Calculated properties

Fe6RhIr (space group P4/mmm); r2SCAN; plasma frequency: 5.23 eV; rms Fermi velocity: 6.56 ×10⁵ m/s; resistivity times mean free path: 13.9 ×10⁻¹⁶ Ω m²; lowest plasma frequency: 5.20 eV; highest plasma frequency: 5.29 eV; resistivity times mean free path along best axis: 12.9 ×10⁻¹⁶ Ω m²
Cu3Pt3Ni2 (space group Immm, orthorhombic); r2SCAN; plasma frequency: 3.81 eV; rms Fermi velocity: 3.23 ×10⁵ m/s; resistivity times mean free path: 13.2 ×10⁻¹⁶ Ω m²; lowest plasma frequency: 3.06 eV; highest plasma frequency: 4.44 eV; resistivity times mean free path along best axis: 9.95 ×10⁻¹⁶ Ω m²
Al3CrV4 (space group Pmmm, orthorhombic); r2SCAN; plasma frequency: 2.39 eV; rms Fermi velocity: 2.23 ×10⁵ m/s; resistivity times mean free path: 21.3 ×10⁻¹⁶ Ω m²; lowest plasma frequency: 1.41 eV; highest plasma frequency: 2.79 eV; resistivity times mean free path along best axis: 15.9 ×10⁻¹⁶ Ω m²
VPd5Au2 (space group Pbam); r2SCAN; plasma frequency: 3.59 eV; rms Fermi velocity: 3.92 ×10⁵ m/s; resistivity times mean free path: 17.5 ×10⁻¹⁶ Ω m²; lowest plasma frequency: 3.09 eV; highest plasma frequency: 4.30 eV; resistivity times mean free path along best axis: 13.3 ×10⁻¹⁶ Ω m²
Ba4Mg6F19 (space group I23); r2SCAN; plasma frequency: 1.56 eV; rms Fermi velocity: 3.53 ×10⁵ m/s; resistivity times mean free path: 72.6 ×10⁻¹⁶ Ω m²
GaRh2Y5 (space group I4/mcm, tetragonal); r2SCAN; plasma frequency: 2.36 eV; rms Fermi velocity: 2.56 ×10⁵ m/s; resistivity times mean free path: 24.3 ×10⁻¹⁶ Ω m²; lowest plasma frequency: 2.20 eV; highest plasma frequency: 2.65 eV; resistivity times mean free path along best axis: 19.4 ×10⁻¹⁶ Ω m²
SnRh4Y5 (space group P4/mmm, tetragonal); r2SCAN; plasma frequency: 3.73 eV; rms Fermi velocity: 5.43 ×10⁵ m/s; resistivity times mean free path: 20.8 ×10⁻¹⁶ Ω m²; lowest plasma frequency: 3.28 eV; highest plasma frequency: 3.93 eV; resistivity times mean free path along best axis: 18.4 ×10⁻¹⁶ Ω m²
PdIr5La8 (space group I-4, tetragonal); r2SCAN; plasma frequency: 2.60 eV; rms Fermi velocity: 3.93 ×10⁵ m/s; resistivity times mean free path: 30.0 ×10⁻¹⁶ Ω m²; lowest plasma frequency: 2.53 eV; highest plasma frequency: 2.64 eV; resistivity times mean free path along best axis: 29.5 ×10⁻¹⁶ Ω m²
Al3Ni12Si (space group P4/mmm, tetragonal); r2SCAN; plasma frequency: 3.21 eV; rms Fermi velocity: 2.67 ×10⁵ m/s; resistivity times mean free path: 15.2 ×10⁻¹⁶ Ω m²; lowest plasma frequency: 2.89 eV; highest plasma frequency: 3.36 eV; resistivity times mean free path along best axis: 14.0 ×10⁻¹⁶ Ω m²
Sn2InY2 (space group P4/mbm, tetragonal); r2SCAN; plasma frequency: 3.49 eV; rms Fermi velocity: 5.17 ×10⁵ m/s; resistivity times mean free path: 21.7 ×10⁻¹⁶ Ω m²
Y3CoAu (space group C2/m); r2SCAN; plasma frequency: 2.05 eV; rms Fermi velocity: 2.05 ×10⁵ m/s; resistivity times mean free path: 26.5 ×10⁻¹⁶ Ω m²; lowest plasma frequency: 1.87 eV; highest plasma frequency: 2.36 eV; resistivity times mean free path along best axis: 21.8 ×10⁻¹⁶ Ω m²
Sn2YTe4 (space group Cmcm, orthorhombic); r²SCAN+rVV10; plasma frequency: 2.64 eV; rms Fermi velocity: 4.45 ×10⁵ m/s; resistivity times mean free path: 33.3 ×10⁻¹⁶ Ω m²; lowest plasma frequency: 2.17 eV; highest plasma frequency: 3.36 eV; resistivity times mean free path along best axis: 21.9 ×10⁻¹⁶ Ω m²
Sc6Sn2CN (space group P4/mmm); r2SCAN; plasma frequency: 3.18 eV; rms Fermi velocity: 3.61 ×10⁵ m/s; resistivity times mean free path: 17.6 ×10⁻¹⁶ Ω m²; lowest plasma frequency: 2.97 eV; highest plasma frequency: 3.29 eV; resistivity times mean free path along best axis: 16.5 ×10⁻¹⁶ Ω m²
AuGeSe3 (space group C2/m, monoclinic); r²SCAN+rVV10; plasma frequency: 2.50 eV; rms Fermi velocity: 3.91 ×10⁵ m/s; resistivity times mean free path: 32.5 ×10⁻¹⁶ Ω m²; lowest plasma frequency: 0.71 eV; highest plasma frequency: 3.03 eV; resistivity times mean free path along best axis: 21.8 ×10⁻¹⁶ Ω m²
SnAs2Po4 (space group R-3m, rhombohedral); r²SCAN+rVV10; plasma frequency: 1.30 eV; rms Fermi velocity: 6.36 ×10⁵ m/s; resistivity times mean free path: 195 ×10⁻¹⁶ Ω m²; lowest plasma frequency: 1.14 eV; highest plasma frequency: 1.37 eV; resistivity times mean free path along best axis: 177 ×10⁻¹⁶ Ω m²
Fe8La21C12Sb7 (space group Fm-3m, cubic); r2SCAN; plasma frequency: 0.70 eV; rms Fermi velocity: 1.04 ×10⁵ m/s; resistivity times mean free path: 117 ×10⁻¹⁶ Ω m²